Computed values

## MgZrF6 (magnesium fluorozirconate) (space group Fm-3m, cubic)
DFT (PBEsol) results
lowest zone-center optical phonon frequency (negative if imaginary): 26.71 cm⁻¹
mean electronic dielectric constant ε∞: 2.038
isotropically averaged refractive index n(λ → ∞): 1.427
birefringence Δn (ne − no): 0.000

## In2SnS (space group I-42d, tetragonal)
HSE06 hybrid DFT results
lattice thermal conductivity (LTC) along the highest-LTC direction, HSE06-BTE, 300 K: 3.98 W m⁻¹ K⁻¹

## lanthanum aluminate (110) [Pm-3m]/indium niobate (110) [P2/c] heterojunction
r2SCAN+rVV10 with HSE06 band edges results
valence band discontinuity ΔEv (positive if higher in LaAlO3): -0.27 eV
conduction band discontinuity ΔEc (positive if higher in LaAlO3): -0.27 eV

## C12H10BrN3O2S (space group P-1)
r2SCAN+rVV10 results
DOS effective mass md* of the conduction band: 5.4 m₀
effective density of states in the conduction band at room temperature: 3.1e+20 per cm³
gap to the next-higher conduction band: 0.02 eV
effective mass of holes: 3.9 m₀
mdh*: 5.1 m₀
valence-band effective DOS at room temperature: 2.9e+20 per cm³

## C9H11CdCl2NO6 (space group P-1, triclinic)
r2SCAN+rVV10 shifted to the HSE06 gap results
zero-frequency electronic refractive index: 1.72
ion-clamped dielectric constant: 2.95
real part of the complex refractive index at 589 nm: 1.76
Δn(λ → ∞): 0.273
birefringence Δn at 589 nm: 0.305
V-number: 27

## Rb2RhNp3O12 (space group P-1, triclinic)
r2SCAN meta-GGA results
me* (14° from [01−1]): 1.2 m₀
electron effective mass me* (18° off the b-axis): 7.8 m₀

## BaLaGa4 (space group Immm, orthorhombic)
r2SCAN meta-GGA results
L*: 71
CIELAB a*: -1
CIELAB b*: -4
CIELAB chroma C*: 4

## NaAgHfTe3 (space group P21/m)
r2SCAN+rVV10 results
average Bader volume of Na: 10.4 Å³
average Bader volume of Ag: 20.6 Å³
average Bader volume of Hf: 15.0 Å³
average Bader volume of Te: 40.2 Å³